First-principles data

r2SCAN meta-GGA predicts that Pd2Ac5O12 (C2/m) has a nearest neighbours (Pd–O) of 1.99 Å and a nearest neighbours (Ac–O) of 2.49 Å.

r2SCAN meta-GGA gives Cs2B3ON3 (P321) a magnetic moment of 0.00 μB per atom.

r2SCAN+rVV10 predicts that CsSi3As3 (Pmn2_1) has a magnetic moment of 0.00 μB per atom.

DFT-LDA predicts that FeLuY2O (P4/mmm) (pressure: 15 GPa) has a magnetic moment of 0.32 μB per atom.

r2SCAN meta-GGA predicts that CuAgOTe (P4/nmm) has a states at Fermi level with spin-orbit coupling of 0.32 per eV per atom.

optB88-vdW gives 4Hb-TaS2 (P63/mmc) a density of states within about 0.4 eV of the Fermi level of 0.532 states/eV per atom.

r2SCAN meta-GGA predicts that Ni2SrSb2 (P-3m1) has a lowest optical phonon at the zone centre (negative if imaginary) of 51.07 cm⁻¹.

Boltzmann equation in PET-MAD, on a structure that the potential relaxed and DFT didn't predicts that CaMgO2 (R-3m) (temperature: 300, grain: 20) has a share of the lattice thermal conductivity that is tunnelling between modes at 300 K by the Boltzmann equation in a learned potential of 2.06 %, a share of the heat-carrying phonons' scattering that is by four-phonon collisions at 300 K by the Boltzmann equation in a learned potential of 11.3 %, a free path beyond which half of the heat is carried at 300 K by the Boltzmann equation in a learned potential of 16.9 nm, a lattice thermal conductivity along a at 300 K by the Boltzmann equation in a learned potential of 13.56 W/(m K), a lattice thermal conductivity along b at 300 K by the Boltzmann equation in a learned potential of 13.56 W/(m K) and a lattice thermal conductivity along c at 300 K by the Boltzmann equation in a learned potential of 16.96 W/(m K).

r2SCAN meta-GGA predicts that MgCu2Zn6 (Immm) has a mean Bader basin volume (Mg) of 5.9 Å³, a mean Bader basin volume (Cu) of 13.7 Å³ and a mean Bader basin volume (Zn) of 16.0 Å³.

r2SCAN meta-GGA predicts that SnPd14Mn (P4/mmm) has an elastic constant (C11) of 257 GPa, an elastic constant (C12) of 106 GPa, an elastic constant (C13) of 160 GPa, an elastic constant (C33) of 208 GPa, an elastic constant (C44) of 77.0 GPa and an elastic constant (C66) of 25.6 GPa.

r2SCAN meta-GGA predicts that Ca2RhAl3 (R-3m) has an interband ε2 (3 eV) of 9.0 and an interband ε2 (5 eV) of 6.9.

DFT-LDA gives Ag9Mg5 (Cm) a density of 7.82 g/cm³ and a states at Fermi level of 0.28 per eV per atom.

r2SCAN meta-GGA predicts that O_As-O_As in cubic aluminium arsenide (remark: the host may rearrange around O_As–O_As(0)) has a transition level above valence band (+2/0) of 0.39 eV.

r2SCAN+rVV10 predicts that BiY2As (R-3m) has a states at the Fermi level of 0.13 per eV per atom.

HSE06 hybrid DFT gives Hg2CdSSe2 (Cmc2_1) a theoretical band gap of 0.64 eV.

r2SCAN+rVV10 predicts that C17H10FN3O2 (P-1) has an energy above hull of 315 meV/atom, a cohesive energy of 5.42 eV/atom and a density of 1.62 g/cm³.